Computed values

Crystal; Symmetry; System; Functional; Remark; Result
MgBeSe2; I-42d; -; HSE06; -; "lattice thermal conductivity κ_a at 300 K (Boltzmann transport, HSE06 hybrid functional) 20.04 W/(m·K); HSE06 phonon thermal conductivity in the b direction at 300 K from Boltzmann transport theory 20.04 W/(m·K); lattice part of the thermal conductivity parallel to c at 300 K (Boltzmann transport theory, HSE06 hybrid DFT) 17.32 W/(m·K); phonon mean free path at 50% cumulative lattice thermal conductivity at 300 K (BTE, HSE06) 122.2 nm; average isotopically pure lattice thermal conductivity at 300 K (BTE, HSE06) 21.09 W/(m·K); relative contribution of four-phonon processes to the scattering of heat-carrying modes at 300 K, from the Boltzmann transport equation with HSE06 7.5 %"
tetragonal NiPtTeO6; #102; -; r²SCAN+U; -; "C11 244 GPa; C12 214 GPa; C13 140 GPa; C33 467 GPa; C44 101 GPa; C66 201 GPa"
Y2Ge; P31m; Pb substituting for Ge (site 2 of 2), 1 in 9; MACE-MPA-0 (machine-learned potential); -; ΔE_sub 0.67 eV
hexagonal Sc2Mn3Ru; #194; -; r²SCAN; -; maximum ρλ over the transport axes 33.5 ×10⁻¹⁶ Ω m²
MoRh6Pt; P4/mmm; -; r²SCAN; -; "mean Bader effective charge Q_B of Mo 1.07 e; mean Bader effective charge Q_B of Rh -0.12 e; mean Bader effective charge Q_B of Pt -0.35 e"
monoclinic InAl3P2SbAs; #8; -; PBE0; -; calculated energy band gap 1.83 eV
IrCo5Ag2; Amm2; -; PBEsol+DMFT; -; "largest paramagnetic-state d-shell local moment at long times 1.576 Bohr magnetons; largest instantaneous d-shell moment m_inst 1.848 Bohr magnetons"
As2Se3; Pnma; Al on As's site, site 4c at 0.37 0.25 0.96; r²SCAN+rVV10 with HSE06 band edges; "further charges may be stable; The perfect crystal gains by a distortion that a defect or a carrier set off in another calculation, so it is probably unstable at 0 K, and these numbers are for the undistorted form"; "(2-/0) defect level above the top of the valence band 1.14 eV; (2-/0) defect level below the bottom of the conduction band 0.14 eV"